In$_{3}$Cu$_{2}$ in P$\bar{3}$m1 was studied in BEEF-vdW, where its volume of the unit cell equals 105.3 Å³, its number of formula units Z equals 1 and its volume per atom equals 21.07 Å³.
Within r2SCAN+rVV10, Sn$_{2}$C$_{3}$Cl$_{4}$ in P$\bar{3}$m1 is found to have a volume of the unit cell (18 atoms) of 413.8 Å³ and a volume per atom of 22.99 Å³.
Within DFT (PBEsol), KCsS$_{2}$ in Imm2 is found to have a volume of the unit cell of 297.7 Å³ and a number of formula units Z of 2.
V2Ru4ZnSi in P4/nmm was studied in DFT (r2SCAN), where its volume of the unit cell (Z = 2) equals 208.9 Å³.